At the r²SCAN+rVV10 level, monolayer GaTe on Ir(111) shows a unrelaxed work of separation of 1.17 J/m², a spacing of 2.50 Å, a work function of the contact of 5.63 eV and a change of vacuum level on adding the sheet of -1.30 eV.
According to r²SCAN+rVV10, monolayer MoTe2 on Cu3Au(111) has a unrelaxed work of separation of 0.906 J/m², a spacing of 2.653 Å, a work function of the contact of 4.937 eV and a change of vacuum level on adding the sheet of -0.724 eV.
At the r²SCAN+rVV10 level, monolayer h-BN on NbN(100) shows a unrelaxed work of separation of 0.554 J/m², a spacing of 3.054 Å, a work function of the contact of 3.120 eV and a change of vacuum level on adding the sheet of -0.707 eV.
At the r²SCAN+rVV10 level, a silver(111) contact to 1L bismuth telluride shows a unrelaxed work of separation of 0.798 J/m², a spacing of 2.631 Å, a work function of the contact of 4.543 eV and a change of vacuum level on adding the sheet of -0.276 eV.